At the DFT-r2SCAN level, Sr₂Ca₂Zn₂BiAs₃ (Cm) shows a density of 5.127 g/cm³, a mean distance to the nearest neighbour of 2.802 Å, a lattice constant a of 17.25 Å, a lattice constant b of 4.374 Å, a lattice constant c of 7.041 Å and a β of the conventional cell of 90.47 °.
At the r2SCAN+rVV10 level, TiWO₅ (P1̄) shows a density of 6.62 g/cm³, an energy above competing phases of 32 meV/atom and a cohesive energy of 6.69 eV/atom.
According to DFT-r2SCAN, PuPt₅ (F4̄3m) has a density of 19.3 g/cm³.
At the r2SCAN+rVV10 level, UO₃ (P3̄m1) shows a density of 8.65 g/cm³ and a cohesive energy of 6.76 eV/atom. When UO3 (γ) is measured, the density is 8 g/cm³ (X-ray).
According to DFT-r2SCAN, HfZrTi2As2 (Cmmm) has a density of 8.165 g/cm³, a mean distance to the nearest neighbour of 2.702 Å, a lattice constant a of 5.328 Å, a lattice constant b of 14.77 Å and a lattice constant c of 5.328 Å.
At the DFT-r2SCAN level, VMnCoGa (F4̄3m) shows a density of 7.93 g/cm³, an energy above competing phases of 121 meV/atom, a cohesive energy of 4.06 eV/atom and a states at Fermi level of 0.44 per eV per atom.
According to DFT-r2SCAN, Zn₄GaSi (Pmmm) has a density of 6.623 g/cm³, a mean distance to the nearest neighbour of 2.670 Å, a lattice constant a of 2.670 Å, a lattice constant b of 3.891 Å, a lattice constant c of 8.671 Å and a mean distance from the Si site to its 12 nearest neighbours of 2.753 Å.
At the DFT-PBEsol level, LiBr (Pm3̄m) shows a density of 3.472 g/cm³, a mean distance to the nearest neighbour of 2.999 Å, a lattice constant a of 3.463 Å and a shortest distance from Li to another atom of 2.999 Å. In experiments on LiBr (phase not stated), the density is 3.464 g/cm³ (298 K, cubic).
According to DFT-r2SCAN, ordered Ge₀.₅Si₀.₅Se₂ (I4̄) has a density of 4.22 g/cm³, an energy above competing phases of 7 meV/atom and a cohesive energy of 3.52 eV/atom.
According to DFT-r2SCAN, Mo2FeB2 (P-6m2) has a density of 7.92 g/cm³, an energy above competing phases of 313 meV/atom, a cohesive energy of 5.80 eV/atom and a states at Fermi level of 0.43 per eV per atom. Measurements on Mo2FeB2 (P4/mbm) find a density of 8.441 g/cm³.
According to r2SCAN+rVV10, Sb₂B₄O₈(C₂O₄) (P2₁/c) has a density of 3.24 g/cm³, an energy above competing phases of 86 meV/atom and a cohesive energy of 5.92 eV/atom.
According to r2SCAN+rVV10, C₆H₄Cl₂MnN₂ (P2₁/c) has a density of 1.78 g/cm³.
At the DFT-HSE06 level, Cu₄TiTeS₃ (Cm) shows a density of 5.039 g/cm³, a mean distance to the nearest neighbour of 2.336 Å, a lattice constant a of 8.007 Å, a lattice constant b of 7.827 Å, a lattice constant c of 6.744 Å and a β of the conventional cell of 124.9 °.
According to r2SCAN+rVV10, Zn₃CoS₄ (P4̄3m) has a density of 4.17 g/cm³, an energy above competing phases of 18 meV/atom and a cohesive energy of 3.63 eV/atom.
At the r2SCAN+rVV10 level, amorphous Si79La21 oxynitride with 21% N (remark: a learned potential made the glass) shows a density of 3.582 g/cm³, a Young's modulus of 97.494 GPa, a mean coordination of the cations of 4.638, a mean bond length of 1.933 Å and a formation energy of -2.703 eV/atom.
According to r2SCAN+rVV10, amorphous In50Ga28Zr22 oxide (remark: a learned potential made the glass) has a density of 6.200 g/cm³, a Young's modulus of 114.618 GPa, a mean coordination of the cations of 5.558, a mean bond length of 2.095 Å and a formation energy of -2.304 eV/atom.
At the r2SCAN+rVV10 level, Ta₅Sn₂Ge (Cmcm) shows a density of 13.72 g/cm³, an energy above competing phases of 138 meV/atom, a cohesive energy of 6.59 eV/atom and a states at Fermi level of 0.50 per eV per atom.
At the r2SCAN+D3(BJ) level, In₃Bi₃S₂Se₂Te₅ (Cm) shows a density of 6.622 g/cm³, a mean distance to the nearest neighbour of 2.789 Å, a lattice constant a of 21.79 Å, a lattice constant b of 4.176 Å, a lattice constant c of 10.45 Å and a β of the conventional cell of 105.0 °.
At the DFT-r2SCAN level, Li₇Au₃Bi₆ (I4̄3d) shows a density of 8.88 g/cm³, an energy above competing phases of 141 meV/atom, a cohesive energy of 2.48 eV/atom and a states at Fermi level of 0.40 per eV per atom.
At the DFT-r2SCAN level, beta-Sr₂SiO₄ shows a density of 4.54 g/cm³, an energy above competing phases of -59 meV/atom and a cohesive energy of 6.08 eV/atom. Experimentally, Sr2SiO4 (phase not stated) has a density of 4.506 g/cm³.
According to DFT-r2SCAN, EuIr₂Ge₂ (I4/mmm) has a density of 12.34 g/cm³, an energy above competing phases of -105 meV/atom, a cohesive energy of 5.62 eV/atom and a states at Fermi level of 0.48 per eV per atom.
At the DFT-r2SCAN level, RbN₂ (Immm) shows a density of 2.90 g/cm³, a cohesive energy of 3.64 eV/atom and a states at Fermi level of 0.413 per eV per atom.
According to DFT-r2SCAN, Ba₂Pt₄ZnGe₃ (P4̄m2) has a density of 10.7 g/cm³.
According to r2SCAN+rVV10, PdO₂ (Cmce) (remark: elastically unstable) has a density of 6.65 g/cm³. Measurements on PdO2 (rutile, P42/mnm) find a density of 7.44 g/cm³ (powder, pycnometric).
At the DFT-r2SCAN level, La₂RhIr₃As₄ (P4̄m2) shows a density of 11.1 g/cm³.
At the r2SCAN+rVV10 level, La₂MgTe₄ (I4̄2d) shows a density of 6.14 g/cm³.
At the DFT-r2SCAN level, Hf₉W₄B (P6₃/mmc) shows a density of 14.47 g/cm³, an energy above competing phases of 12 meV/atom, a cohesive energy of 6.98 eV/atom and a states at Fermi level of 0.54 per eV per atom.
According to r2SCAN+rVV10, Ge₂WSe₇ (C2/m) has a density of 6.02 g/cm³, an energy above competing phases of 176 meV/atom and a cohesive energy of 3.73 eV/atom.
According to DFT-r2SCAN, SrZn (Cmcm) has a density of 4.06 g/cm³, a cohesive energy of 1.83 eV/atom and a states at Fermi level of 0.811 per eV per atom.
According to DFT-r2SCAN, Y₂O₂Te (P3̄m1) has a density of 5.89 g/cm³, an energy above competing phases of 88 meV/atom and a cohesive energy of 6.41 eV/atom.
At the r2SCAN+D4 level, GeSiSe₃ (P2₁/c) shows a density of 4.30 g/cm³ and an energy above competing phases of 124 meV/atom.
At the a learned potential level, amorphous antimony-selenium (17 at.% Sb and 83 at.% Se) (remark: the network and its density may be an artifact of the potential) shows a density of 4.635 g/cm³ and a number density of 32.367 atoms/nm³.